compound, space group, case, theory, remark, result
interface between Bi and Si (111), -, -, r2SCAN, -, interface energy 0.483 J/m²
Pm-3m TiRu(111) on P-3m1 Ho2O2Se(0001), -, -, r2SCAN+rVV10, this method failed a lab check: work of separation, work of separation W_sep 1.74 J/m²
SrMg3(P2O7)2, P2_1/c, -, r2SCAN, -, average on-site harmonic force constant for strontium 94 N/m; average on-site harmonic force constant for magnesium 152 N/m; average on-site harmonic force constant for phosphorus 1051 N/m; average on-site harmonic force constant for oxygen 371 N/m
Sm6IrO12, R-3, -, mBEEF, doubtful, magnetization M 1.4 Bohr magnetons per atom
CrPtB, Cmcm, -, r2SCAN, -, average Bader volume of Cr 8.9 Å^3; average Bader volume of Pt 17.6 Å^3; average Bader volume of B 7.5 Å^3
In4Bi, C2/m, -, r2SCAN+rVV10, -, Fermi-level density of states g(EF) in the presence of SOC 0.41 per eV per atom
PdSnSe4, P2/m, -, r2SCAN+rVV10, -, C11 26.9 GPa; C12 25.0 GPa; C13 27.7 GPa; C22 130 GPa; C23 38.5 GPa; C33 135 GPa
(011)-oriented BaGdAuSe3 surface, Cmcm, "outermost layer Au, subsurface Se", r2SCAN+rVV10, -, magnetic moment within the atomic spheres of the uppermost Gd atoms 6.99 Bohr magnetons